Task: estimate the a learned potential (on structures that it relaxed and DFT didn't) result for W$_5$Re$_2$C$_7$ (Amm2) (ion: C, by: vacancy, directions: 1).
Answer: C vacancy migration barrier along the lowest-energy path (machine-learning potential) 3.12 eV